First-principles data

ScMg₄Ag₅ (P4/mmm) / DFT (r2SCAN) / nearest-neighbour Mg–Ag distance 2.86 angstrom / nearest-neighbour Sc–Ag distance 2.94 angstrom
Ca₂PtIn₈ (P4/mmm) / DFT (r2SCAN) / nearest-neighbour Pt–In distance 2.80 angstrom / NN In–In separation 3.02 angstrom / nearest-neighbour Ca–In distance 3.23 angstrom
Sc₂PtZn (P4/mmm) / DFT (r2SCAN) / nearest-neighbour Sc–Pt distance 2.84 angstrom / nearest-neighbour Sc–Zn distance 2.89 angstrom
CaLaPt2Si2 (P-3m1) / DFT (r2SCAN) / nearest-neighbour Pt–Si distance 2.39 angstrom / nearest-neighbour Ca–Pt distance 3.21 angstrom / nearest-neighbour La–Si distance 3.27 angstrom